- tetragonal MgPtSc in #107: r2SCAN+rVV10 calculated VBM–CBM gap 0.0 eV
- MgTe$_{0.111}$Se$_{0.889}$ in #216, randomly mixed alloy: HSE06 calculated VBM–CBM gap 3.2 eV
- monoclinic MoO$_{5}$Sn in #14: r2SCAN+rVV10 calculated VBM–CBM gap 2.7 eV
- Sr2AgSbO6 in P21/c: HSE06 calculated VBM–CBM gap 2.5 eV
- monoclinic As$_{4}$HfSr$_{2}$Zr in #10: HSE06 calculated VBM–CBM gap 0.0 eV
- FeCo2B4 in Immm: HISS calculated VBM–CBM gap 0.0 eV
- tetragonal Ir$_{5}$Sc$_{2}$Si$_{2}$Sn in #127: r²SCAN calculated VBM–CBM gap 0.0 eV
- tetragonal MnO$_{6}$RuSr$_{2}$ in #87: r²SCAN calculated VBM–CBM gap 0.0 eV
- tetragonal Ag$_{2}$CuSnTe$_{4}$ in #121: r2SCAN+rVV10 calculated VBM–CBM gap 0.0 eV
- monoclinic O$_{3}$RuSr in #11: HSE06 calculated VBM–CBM gap 1.5 eV [experimental value: O3RuSr (Pnma): band gap = 0 eV (a metal, no gap)]
- CrPO4 in Pnma: r2SCAN+U calculated VBM–CBM gap 2.9 eV
- C8H5NO2 in P-1: HSE06 calculated VBM–CBM gap 3.1 eV